Simulation summary

[r2SCAN] TaCuAu₄ (P4/mmm): C11 = 211 GPa, C12 = 142 GPa, C13 = 151 GPa, C33 = 191 GPa, C44 = 59.4 GPa, C66 = 39.5 GPa
[MACE-MPA-0 (machine-learned potential)] In₂Ga₂GeO₈ (C2/m), -1% equibiaxial strain in (001): mean atomic volume = 12.8 Å3/atom
[r2SCAN with HSE06 band edges] X2-Y₂SiO₅ (C2/c), interstitial Y (Yᵢ) (remark: further charges may be stable): zero-phonon energy for hole capture at a centre of charge +2 = 4.83 eV, Franck-Condon shift dFC for capture of a hole by a center of charge +2 = 1.53 eV, Eem (radiative h⁺ capture, initial charge +2) = 3.30 eV, PL FWHM (300 K, hole capture, initial charge +2) = 0.75 eV
[r2SCAN+U] VOF₂ (P1): average QTAIM charge of V = 2.29 e, average QTAIM charge of O = -0.87 e, average QTAIM charge of F = -0.71 e
[r2SCAN] Y₃B (Pnma): total magnetic moment per atom = 0.49 μB per atom
[PBEsol] Zn₃(PO₄)₂ (R-3m): modulus of rigidity (G) = 55 GPa, Young's modulus = 147 GPa
[HSE06] IrCu₈ (I4/mmm), -0.75% [110] uniaxial strain: computed band gap Eg = 0.00 eV
[r2SCAN+D3(BJ)] Al6Te7Se (Pm): near-Fermi-level density of states (DOS, window half-width ≈ 0.4 eV) = 0.193 states/eV per atom
[r2SCAN] LaFe6Si6 (P6/mmm): zz component of the La electric-field-gradient tensor in its principal axis system = -3.94 ×10²¹ V/m², ηQ(La) = 0.00, La quadrupolar coupling constant CQ (absolute value) = 19.6 MHz, frequency of the uppermost La NQR line = 4.21 MHz, zz component of the Fe electric-field-gradient tensor in its principal axis system = -2.78 ×10²¹ V/m², ηQ(Fe) = 0.98
[r2SCAN] SrCaAu₄Sn₂ (R-3m): lightness (L*) = 88, a* (CIELAB colour) = -2, CIELAB b* = 13, CIELAB chroma C* = 13
[r2SCAN+rVV10] Cs₂RhNp₂Se₆ (P-1): Rh local moment = 0.05 Bohr magnetons, Np local moment = 3.39 Bohr magnetons
[r2SCAN] Y₃Cu₃Sb₄ (I-43d): convex hull distance ΔE_hull = 8 meV/atom, cohesion energy = 4.25 eV/atom, crystal density = 7.16 g cm⁻³, formation energy with SOC = -0.830 eV/atom
[PBEsol] Pd3Bi (Pmmn), on the lattice of Pd3Sn: near-Fermi-level density of states (DOS, window half-width ≈ 0.2 eV) = 0.539 states/eV per atom
[HSE06] Rb₂SiAs₂ (Ibam), (130) surface, Rb termination above As and As, from the bulk band edges: conduction band minimum below the vacuum level = 0.53 eV
[PBEsol] Au₄CuGaAs (P4/mmm): lowest zone-center optical phonon frequency (negative if imaginary) = 42.23 1/cm
[r2SCAN+rVV10] C₂₃H₂₂BrN₃O₃ (P1): zz component of the Br electric-field-gradient tensor in its principal axis system = 73.2 ×10²¹ V/m², ηQ(Br) = 0.08, Br quadrupolar coupling constant CQ (absolute value) = 546 MHz, frequency of the uppermost Br NQR line = 274 MHz